First-principles data

monoclinic Pb3S2Te (C2/c), (010)-oriented surface, 13.0 Å thick by r²SCAN → CBM depth below vacuum 3.66 eV
orthorhombic ordered Ba0.25Sr0.25Ca0.5S (Imma), (001)-oriented surface, S-terminated, with SrCa beneath, from the bulk band edges by HSE → CBM depth below vacuum 2.25 eV